{"compound": "InI₂", "space_group": "Pnna, orthorhombic", "method": "r2SCANh, of the electrons alone, at long wavelengths", "birefringence Δn": 0.108, "refractive index n": 2.094}
{"compound": "KTaO3", "space_group": "Fd-3m", "method": "r2SCAN, of the electrons alone, at long wavelengths", "birefringence Δn": 0.000, "refractive index n": 2.009, "expt.": "KTaO3 (Pm-3m): refractive index = 2.216 (single crystal)"}
{"compound": "TmBO₃", "space_group": "R3̄c, rhombohedral", "method": "HSE06, of the electrons alone, at long wavelengths", "birefringence Δn": 0.076, "refractive index n": 1.752}
{"compound": "Sr₂Zr₇O₁₆", "space_group": "R3̄, rhombohedral", "method": "HSE06, of the electrons alone, at long wavelengths", "birefringence Δn": 0.038, "refractive index n": 2.046}
{"compound": "NH6AsO4", "space_group": "I-42d", "method": "r2SCAN meta-GGA", "remark": "of the electrons alone, at long wavelengths", "birefringence Δn": 0.0873}
{"compound": "RbLuF₄", "space_group": "P2₁/c, monoclinic", "method": "r2SCAN, of the electrons alone, at long wavelengths", "birefringence Δn": 0.021, "refractive index n": 1.472}
{"compound": "wolframite-type ScTaO4", "space_group": "P2/c", "method": "r2SCAN, of the electrons alone, at long wavelengths", "birefringence Δn": 0.098, "refractive index n": 2.160}